Calculated properties

- Hf2SiGe3N8 (Cm): AM05 conventional cell volume 308.6 Å³, number of formula units Z 2, volume per atom 11.02 Å³
- SiGe$_4$C$_7$ (Cm, No. 8): PET-MAD-S 1.6 (machine-learned potential) unit cell volume (Z = 2) 289.4 Å³
- Al$_5$Rh (P-3m1, No. 164): r2SCAN unit cell volume 92.69 Å³, number of formula units Z 1
- AgZr$_2$Mg$_2$ (I4/mmm, No. 139): HSE03 unit cell volume 213.7 Å³, number of formula units Z 2, volume per atom 21.37 Å³
- InPtSr (P2$_1$3, No. 198): PET-OMat-S (machine-learned potential) volume of the conventional unit cell 355.0 Å³, number of atoms in the cell 12
- PtNiZnMgS$_4$ (Pm, No. 6): r²SCAN+rVV10 cell volume 1394 Å³, number of formula units Z 10
- Si (Ia-3, No. 206): revPBE unit cell volume (16 atoms) 301.7 Å³
- K3InPu2O9 (P-3m1): r2SCAN unit cell volume 222.6 Å³, number of formula units Z 1